Calculations on n-type carriers in Ca(OH)$_{2}$-II with r2SCAN+SOC yield a thermopower at room temperature for a doping level of 1e+18 cm⁻³ of -402 μV K⁻¹, a thermopower at room temperature for a doping level of 1e+19 cm⁻³ of -212 μV K⁻¹ and a thermopower at room temperature for a doping level of 1e+20 cm⁻³ of -68 μV K⁻¹.
Calculations on n-type carriers in trigonal Ba$_{3}$TiSn$_{2}$O$_{9}$ in P-3m1, no. 164 with r2SCAN+SOC yield a thermopower at room temperature for a doping level of 1e+18 cm⁻³ of -423 μV K⁻¹, a thermopower at room temperature for a doping level of 1e+19 cm⁻³ of -235 μV K⁻¹, a thermopower at room temperature for a doping level of 1e+20 cm⁻³ of -114 μV K⁻¹ and a thermopower at room temperature for a doping level of 1e+21 cm⁻³ of -121 μV K⁻¹.
Calculations on n-type carriers in monoclinic Rb$_{2}$Bi$_{2}$(SeO$_{3}$)$_{3}$F$_{2}$ in Cm, no. 8 with r2SCAN+SOC yield a thermopower at room temperature for a doping level of 1e+18 cm⁻³ of -494 μV K⁻¹, a thermopower at room temperature for a doping level of 1e+19 cm⁻³ of -301 μV K⁻¹, a thermopower at room temperature for a doping level of 1e+20 cm⁻³ of -142 μV K⁻¹ and a thermopower at room temperature for a doping level of 1e+21 cm⁻³ of -58 μV K⁻¹.
Calculations on hole carriers in triclinic ordered Hf$_{0.75}$Zr$_{0.25}$O$_{2}$ in P1, no. 1 with HSE06+SOC yield a thermopower at room temperature for a doping level of 1e+18 cm⁻³ of 625 μV K⁻¹, a thermopower at room temperature for a doping level of 1e+19 cm⁻³ of 428 μV K⁻¹, a thermopower at room temperature for a doping level of 1e+20 cm⁻³ of 242 μV K⁻¹ and a thermopower at room temperature for a doping level of 1e+21 cm⁻³ of 113 μV K⁻¹.
Calculations on hole carriers in monoclinic Li$_{3}$SbO$_{4}$ in P2/c, no. 13 with HSE06+SOC yield a thermopower at room temperature for a doping level of 1e+18 cm⁻³ of 710 μV K⁻¹, a thermopower at room temperature for a doping level of 1e+19 cm⁻³ of 512 μV K⁻¹, a thermopower at room temperature for a doping level of 1e+20 cm⁻³ of 318 μV K⁻¹ and a thermopower at room temperature for a doping level of 1e+21 cm⁻³ of 151 μV K⁻¹.
Calculations on holes in LaGaO3 in I4/mcm with HSE06+SOC yield a thermopower at room temperature for a doping level of 1e+18 cm⁻³ of 555 μV K⁻¹, a thermopower at room temperature for a doping level of 1e+19 cm⁻³ of 362 μV K⁻¹, a thermopower at room temperature for a doping level of 1e+20 cm⁻³ of 205 μV K⁻¹ and a thermopower at room temperature for a doping level of 1e+21 cm⁻³ of 163 μV K⁻¹.
Calculations on hole carriers in B1 ScAs with r2SCAN+SOC (remark: The undoped crystal's own electrons and holes change the coefficient by 10 μV/K or more up to 10²¹ per cm³ at 300 K, up to 10²¹ at 600 K and up to 10²¹ at 900 K, and the second set's often at heavier doping and lower temperature too. Those values, of which some even have their sign reversed, hang on the overlap, and on giving electrons and holes the same relaxation time. r2SCAN can close a real gap. HSE06 gives these bands no gap) yield a thermopower at room temperature for a doping level of 1e+18 cm⁻³ of -5 μV K⁻¹, a thermopower at room temperature for a doping level of 1e+19 cm⁻³ of -5 μV K⁻¹, a thermopower at room temperature for a doping level of 1e+20 cm⁻³ of -5 μV K⁻¹ and a thermopower at room temperature for a doping level of 1e+21 cm⁻³ of 0 μV K⁻¹.
With r2SCAN+SOC, we obtain for n-type carriers in tetragonal Ca$_{4}$GeS$_{5}$ in I4, no. 79 a thermopower at room temperature for a doping level of 1e+18 cm⁻³ of -508 μV K⁻¹, a thermopower at room temperature for a doping level of 1e+19 cm⁻³ of -313 μV K⁻¹, a thermopower at room temperature for a doping level of 1e+20 cm⁻³ of -138 μV K⁻¹ and a thermopower at room temperature for a doping level of 1e+21 cm⁻³ of -29 μV K⁻¹.